Simulation summary

Within r²SCAN+U, monoclinic rubidium ferrite (P21/c) is found to have a cell volume V (32 atoms) of 542.1 Å³. trigonal GaSF (P3m1) was studied in vdW-DF2, where its unit cell volume (3 atoms) equals 62.97 Å³. Within PBE, trigonal InSn (P3m1) is found to have a unit cell volume of 111.7 Å³, a number of atoms in the cell of 4 and a volume per atom of 27.92 Å³. Within r2SCAN, trigonal Y4BCF4 (P-3m1) is found to have a volume of the conventional unit cell (Z = 1) of 152.7 Å³.